{"formula": "HfB2O5", "sg": "P21/c", "xc": "r2SCANh", "net magnetic moment [μB/atom]": 0.00}